DFT results

| compound | space group | theory | result |
|---|---|---|---|
| Mn2FeCo2IrAl2 | P-4m2 | r2SCAN + SOC | orbital moments (spins along a, Ir) -0.037 μB |
| V$_{4}$CrFe | P4/mmm | r2SCAN + SOC | orbital moments (spins along c, Cr) -0.006 μB; orbital moments (spins along a, Cr) -0.008 μB |
| AgRuTeO$_{6}$ | P-31c | r2SCAN + SOC | orbital moments (spins along [120], Ag) 0.009 μB; orbital moments (spins along [120], O) 0.001 μB |
| CrIr2 | Pnma | r2SCAN + SOC | orbital moments (spins along b, Cr) 0.064 μB; orbital moments (spins along a, Cr) 0.080 μB |
| ZnVSi$_{2}$O$_{6}$ | C2/c | r2SCAN + SOC | orbital moments (spins along b, V) -0.025 μB |
| Co$_{8}$Si | I4/mmm | r2SCAN + SOC | orbital moments (spins along a, Si) -0.002 μB |
| Mg$_{5}$CrS$_{6}$ | C2/m | r2SCAN + SOC | orbital moments (spins along [1 0 0.98], Cr) -0.025 μB; orbital moments (spins along b, Cr) -0.025 μB |
| MnCoB$_{2}$ | Pmc2$_{1}$ | r2SCAN + SOC | orbital moments (spins along b, Co) 0.022 μB; orbital moments (spins along a, Co) 0.011 μB |
| Mn2CoInC | P4/mmm | r2SCAN + SOC | orbital moments (spins along c, Co) 0.074 μB; orbital moments (spins along c, In) -0.003 μB; orbital moments (spins along a, Co) 0.048 μB; orbital moments (spins along a, In) -0.003 μB |
| V$_{6}$FePt | Amm2 | r2SCAN + SOC | orbital moments (spins along b, Pt) 0.022 μB; orbital moments (spins along a, Fe) 0.056 μB |
| Hf$_{2}$VAl$_{3}$ | R-3m | r2SCAN + SOC | orbital moments (spins along c, V) -0.102 μB; orbital moments (spins along a, V) -0.064 μB |
| TiVIr$_{2}$ | Cmcm | r2SCAN + SOC | orbital moments (spins along a, V) 0.009 μB; orbital moments (spins along a, Ir) 0.001 μB |
| LaMnCrO6 | P-31c | r2SCAN + SOC | orbital moments (spins along c, Mn) -0.016 μB; orbital moments (spins along c, Cr) -0.012 μB; orbital moments (spins along [1 −1 0], Mn) -0.018 μB; orbital moments (spins along [1 −1 0], Cr) -0.029 μB |
| CrAsO4 | Cmmm | r2SCAN + SOC | orbital moments (spins along b, Cr) -0.022 μB; orbital moments (spins along c, Cr) -0.029 μB |
| Zr5VRu4 | P4/mmm | r2SCAN + SOC | orbital moments (spins along c, V) -0.037 μB; orbital moments (spins along a, V) -0.038 μB |
| Co2FeGa | Fm-3m | r2SCAN + SOC | orbital moments (spins along a, Co) 0.035 μB; orbital moments (spins along a, Fe) 0.039 μB |
| Sr$_{2}$CoAsN | P4/mmm | r2SCAN + SOC | orbital moments (spins along c, Co) 0.064 μB; orbital moments (spins along c, As) 0.003 μB; orbital moments (spins along a, Co) 0.067 μB |
| CrNi9Cu2 | P4/mmm | r2SCAN + SOC | orbital moments (spins along c, Cu) 0.005 μB; orbital moments (spins along a, Cu) 0.003 μB |
| CrGa₅Hf | P4/mmm | r2SCAN + SOC | orbital moments (spins along c, Cr) -0.029 μB |
| NiPt$_{2}$Cu | R-3m | r2SCAN + SOC | orbital moments (spins along c, Cu) 0.004 μB |
| Fe$_{2}$Pt$_{3}$Au | P4/mmm | r2SCAN + SOC | orbital moments (spins along c, Au) 0.011 μB |
| Fr$_{2}$CuF$_{6}$ | I4/mmm | r2SCAN + SOC | orbital moments (spins along c, Cu) 0.052 μB; orbital moments (spins along a, Cu) 0.015 μB |
| Ti$_{2}$Fe$_{3}$Ir | P6$_{3}$/mmc | r2SCAN + SOC | orbital moments (spins along c, Fe) 0.068 μB; orbital moments (spins along a, Fe) 0.088 μB |
| Co$_{2}$RhIrSe$_{8}$ | P2/m | r2SCAN + SOC | orbital moments (spins along b, Co) 0.080 μB |
| MnNi2Pd9 | P4/mmm | r2SCAN + SOC | orbital moments (spins along c, Ni) 0.091 μB; orbital moments (spins along a, Ni) 0.095 μB |
| Ta$_{3}$Nb$_{2}$Fe$_{2}$ | I4/mmm | r2SCAN + SOC | orbital moments (spins along c, Fe) 0.054 μB; orbital moments (spins along a, Fe) 0.042 μB |
| Sc$_{3}$HfCo$_{8}$ | R3m | r2SCAN + SOC | orbital moments (spins along c, Hf) -0.021 μB |
| FeCoIr$_{2}$ | I4/mmm | r2SCAN + SOC | orbital moments (spins along c, Fe) 0.066 μB; orbital moments (spins along c, Co) 0.077 μB; orbital moments (spins along [110], Fe) 0.087 μB; orbital moments (spins along [110], Co) 0.080 μB |
| MnCrGeO6 | P42nm | r2SCAN + SOC | orbital moments (spins along c, Cr) -0.028 μB; orbital moments (spins along a, Mn) -0.016 μB; orbital moments (spins along a, Cr) -0.028 μB |
| TaCo$_{2}$Rh | P4/mmm | r2SCAN + SOC | orbital moments (spins along c, Co) 0.055 μB; orbital moments (spins along a, Co) 0.058 μB; orbital moments (spins along a, Rh) -0.005 μB |
| CoPd7 | Fm-3m | r2SCAN + SOC | orbital moments (spins along a, Co) 0.085 μB |